1. Ni2PrNaO6 [R32]: DFT-r2SCAN cell volume V (hexagonal axes, 30 atoms) 307.5 Å³
2. HfZrSiGe [Pm]: DFT-PBEsol cell volume V 139.8 Å³, number of formula units Z 2, volume per atom 17.47 Å³
3. Sn3GeS8 [I-42m]: PET-OMat-S+D3(BJ) (machine-learned potential) cell volume V 585.9 Å³, number of formula units Z 2, volume per atom 24.41 Å³
4. CuCoLu2O6 [R-3]: DFT-PBEsol cell volume V (hexagonal axes, Z = 3) 308.0 Å³